Calculated properties

According to r2SCAN, ZrIn2CaO6 (R3) (remark: without LO-TO splitting) has a top optical phonon of 631 cm⁻¹. According to r2SCAN, TaIrGe (F-43m) has a mean longitudinal polar phonon of 30 meV. According to r2SCAN, Pb3As2O8 (R-3m) has an energy above hull of 22 meV/atom, a cohesive energy of 4.27 eV/atom, a density of 7.92 g/cm³ and a formation energy with spin-orbit coupling of -1.346 eV/atom. As measured, Pb3As2O8 (phase not stated) has a density of 7.8 g/cm³ and a formation enthalpy of -1780.2 kJ/mol (single crystal, 298.15 K). According to r2SCAN, CoFeCaP2 (I-4m2) has a nearest neighbours (Co–P) of 2.18 Å, a nearest neighbours (Fe–P) of 2.18 Å and a nearest neighbours (Ca–P) of 3.05 Å. According to r2SCAN, CaSr4F10 (I4/m) has a vibrational free energy (50 K) of 41 meV/atom, a vibrational free energy (100 K) of 39 meV/atom, a vibrational free energy (200 K) of 27 meV/atom, a vibrational free energy (298 K) of 4 meV/atom, a vibrational free energy (600 K) of -107 meV/atom and a vibrational free energy (1000 K) of -313 meV/atom. At the r2SCAN level, Si2Ge3C (Imm2) (at 5 GPa) shows a lowest optical phonon at the zone centre (negative if imaginary) of 98.90 cm⁻¹. At the the study of a defect (r2SCAN+rVV10, against HSE06's band edges, with one trapped carrier's self-interaction removed) level, Bi on the Te site in ZnCd3Te4 (I-42m) shows a defect's formation energy in mid-gap, under the growth that favours it of 0.95 eV and a defect's formation energy in mid-gap on its cheapest site, under the growth that favours it of 0.95 eV. At the r2SCAN level, AuPd2Mn (P4/mmm) shows a field gradient Vzz (Mn) of -0.34 ×10²¹ V/m², a field gradient's asymmetry (Mn) of 0.00, a quadrupole coupling size (Mn) of 2.74 MHz, a highest NQR line (Mn) of 0.823 MHz, a field gradient Vzz (Pd) of -4.35 ×10²¹ V/m² and a field gradient's asymmetry (Pd) of 0.11. According to r2SCAN+rVV10, BaEuPBr (R3m) has an interband ε2 (0.5 eV) of 6.5, an interband ε2 (0.75 eV) of 3.7, an interband ε2 (1 eV) of 2.7, an interband ε2 (1.25 eV) of 1.3, an interband ε2 (1.5 eV) of 1.2 and an interband ε2 (2 eV) of 2.6. At the r2SCAN level, NiHf3 (Pm-3n) shows a unscreened plasma energy of free electrons of 4.19 eV, a lowest plasmon of 16.11 eV, a plasmonic quality −ε1/ε2 at 633 nm of 0.28, a sunlight absorbed by an opaque piece of 36 %, a daylight through a 10 nm film of 17 % and a mean interband ε2 from 800 to 2500 nm of 43. According to PBEsol+DMFT, B-V2O5 (C2/c) has a largest lasting moment of a d shell in the paramagnet of 0.000 μB and a largest instantaneous moment of a d shell of 1.462 μB. According to LDA, TiZrPb2O6 (Cm) has a hole mass (harmonic mean over directions) of 0.565 m_e. At the r2SCAN level, ZnIr3La2Ge4 (P-4m2) shows a mean Bader charge (La) of 1.61 e, a mean Bader charge (Ir) of -1.23 e, a mean Bader charge (Zn) of 0.21 e and a mean Bader charge (Ge) of 0.07 e. According to HSE06, Yb3SiO (Pnma) has a computed band gap of 0.0 eV. According to r2SCAN, Cd3MgS2Se2 (R-3m) has a volume of 21 Å³ per atom. According to r2SCAN, the (100) face of MgSr2Ge2O7 (P-42_1m) (terminated by O over Sr, from the bulk band edges) has a surface electron affinity of 3.3 eV.